With r2SCAN, we obtain for Fe5Ga2Al (I4/mmm) (spins ferromagnetic) (remark: doubtful: it relaxed to a cell whose proportions differ from the given one's by over 8%) an E_form of -0.08 eV atom⁻¹.
With the Boltzmann equation for a metal (r2SCAN, scaled by Ziman's formula, with PBEsol's spin-orbit correction), we obtain for LuScSbAs (#160) (spin-orbit: if heavy) a phonon contribution to the resistivity at 77 K from Ziman's formula with the r2SCAN functional and any spin-orbit coupling (SOC) correction of 2.99 μΩ·cm.
Calculations on Ba3SnO (#74) with r2SCAN+rVV10 yield a principal EFG component Vzz at the Sn site of 0.13 ×10²¹ V/m², a Sn quadrupolar asymmetry parameter ηQ of 0.93 and a principal EFG component Vzz at the O site of -0.03 ×10²¹ V/m².
Calculations on TiNb2C2 (Immm) with PBEsol yield a lowest zone-centre optic mode frequency (negative when imaginary) of 209.3 cm-1, an electron-phonon coupling constant λ of 0.385 and an electronic MFP λe (T = 300 K) of 6.326 nm.
With r2SCAN+U, we obtain for Na2NpMoO6 (#14) a distance between the nearest molybdenum and oxygen atoms of 1.98 Å, a distance between the nearest neptunium and oxygen atoms of 2.02 Å and a distance between the nearest sodium and oxygen atoms of 2.37 Å.
With SevenNet-l3i5 (machine-learned potential), we obtain for Rb3CrSe4 (#217) a V/N of 36.4 Å³/atom.
With PBEsol+SOC, we obtain for NpRh2Ge2 (#139) a magnetization M of 0.71 μB/atom.
With r2SCAN with HSE06 band edges, we obtain for a H interstitial (H_i) in Li2ZnSnSe4 (#7) (at the chemical potential limit most favorable to the defect) (remark: further charges may be stable) a defect formation energy at mid-gap of 1.56 eV.